HSE06 gives BeZnSi2As4 (#82) (temperature: 300) a lattice part of the thermal conductivity parallel to c at room temperature (Boltzmann transport theory, HSE06 hybrid DFT) of 37.32 W m-1 K-1.